First-principles data

K$_2$HoPuO$_6$ (space group No. 225) by r2SCAN meta-GGA → size of the spin moment μ$_S$ per plutonium atom with spin-orbit interaction, neglecting 4f moments 1.09 μB
CsCl-type NdHg by r2SCAN meta-GGA → size of the spin moment μ$_S$ per neodymium atom with spin-orbit interaction, neglecting 4f moments 0.22 μB, net spin magnetic moment with spin-orbit coupling, excluding 4f moments 0.47 μB per formula unit